## C$_{17}$H$_{14}$O$_3$S [#2]
r²SCAN+rVV10 results
electron density of states mass: 6.4 m_e
effective density of conduction states at 300 K: 4.1e+20 per cm³
distance to the next conduction band: 0.04 eV
hole mass: 3.6 m_e
hole density of states mass: 3.2 m_e
effective density of valence states at 300 K: 1.4e+20 per cm³